r2SCAN meta-GGA predicts that Ba3Fe2O5Te (space group P4/mmm) has a highest phonon frequency of 726 cm-1, a highest longitudinal phonon frequency at gamma of 726 cm-1, a mean phonon frequency of 232 cm-1, a Debye temperature of the mean phonon frequency of 446 K, a widest phonon gap of 143 cm-1 and a zero point energy of 43.2 meV/atom.
MACE-MPA-0 (machine-learned potential) gives TiAs (titanium arsenide) (space group P-6m2) a lowest optical phonon at the zone centre (negative if imaginary) of 190.6 cm⁻¹.
r2SCAN meta-GGA predicts that a neutral vacancy on the Ti sublattice in TiNiRh2 (space group P42/mmc) (Ti-rich) has a defect formation energy of 4.65 eV.
r2SCAN meta-GGA gives Li3Sc3TiSe8 (space group R-3m) a r2SCAN gap without the coupling of 0.80 eV.
HSE06 hybrid DFT predicts that neutral Li at an interstitial site in Ge5Si7 (space group P2) (48 atoms per supercell) has a theoretical widest gap near the Fermi level of 0.959 eV and a theoretical gap between filled and empty levels of 0.000 eV.
HSE06 hybrid DFT gives MgFeRuP2 (space group I-4m2) a theoretical band gap of 0.00 eV.
r2SCAN meta-GGA gives a (010)-oriented Gd2Ni2In surface (space group Cmmm) (outermost layer half a layer of In, subsurface Gd) a moment within spheres of topmost atoms (Gd) of 7.09 μB.
PET-OMAD-S (machine-learned potential) predicts that TaI3Br (space group C2/m) (remark: doubtful: it includes the strain energy of another functional's geometry) has an energy of formation of -0.71 eV per atom.
rVV10 gives MoSSe (space group Cm) a volume of 19.9 Å³ per atom.
r2SCAN meta-GGA predicts that Fe6ZnGe (space group P-6m2) has a net moment of 1.89 μB per atom.
r²SCAN with HSE06 band edges predicts that interstitial O in Y4Zr3O12 (space group P-1) has a zero phonon line (electron capture at charge +1) of 4.89 eV, a relaxation energy (electron capture at charge +1) of 1.09 eV, a mean phonon energy (electron capture at charge +1) of 57 meV, a lower bound on the Huang Rhys factor (electron capture at charge +1) of 19.2, a classical barrier to nonradiative capture (electron capture at charge +1) of 3.33 eV and an emission peak if radiative (electron capture at charge +1) of 3.80 eV.
r2SCAN meta-GGA gives fluorite-type nickel disilicide a states at the Fermi level of 0.27 per eV per atom.
r2SCAN meta-GGA predicts that La2AgSn (space group Fm-3m) has a reflectance (450 nm) of 53 %, a reflectance (550 nm) of 50 %, a reflectance (633 nm) of 51 % and a reflectance (650 nm) of 52 %.
r2SCAN meta-GGA predicts that Rh3IrSn4 (space group Pm) has a shear modulus of 51.4 GPa, a Young's modulus of 137 GPa, a Poisson ratio of 0.33, a density of 10.7 g/cm³, a hydrostatic bulk modulus of 126 GPa and a universal anisotropy index of 1.9.
r²SCAN+rVV10 predicts that CdGa2SnAs4 (space group I-42m) has a shear modulus of 34.2 GPa, a Young's modulus of 87.3 GPa, a Poisson ratio of 0.28, a density of 5.54 g/cm³, a hydrostatic bulk modulus of 65.3 GPa and a universal anisotropy index of 0.56.
r²SCAN + spin-orbit coupling predicts that TiCoRuAl (space group F-43m) (remark: The undoped crystal's own electrons and holes change the coefficient by 10 μV/K or more up to 10¹⁹ per cm³ at 300 K, up to 10²⁰ at 600 K and up to 10²⁰ at 900 K, and the second set's often at heavier doping and lower temperature too. Those values hang on the gap, and on giving electrons and holes the same relaxation time. HSE06 gives these bands a gap of 0.80 eV) has a undoped conductivity over relaxation time (300 K) of 0.50 ×10¹⁸ per Ω m s, a undoped conductivity over relaxation time (600 K) of 4.7 ×10¹⁸ per Ω m s and a undoped conductivity over relaxation time (900 K) of 12 ×10¹⁸ per Ω m s.